NaCuS2 (space group No. 63) / r²SCAN / magnetization M 0.00 Bohr magnetons per atom
Pb3Te4 (space group R-3m) / r2SCAN+rVV10 / computed energy band gap 0.00 eV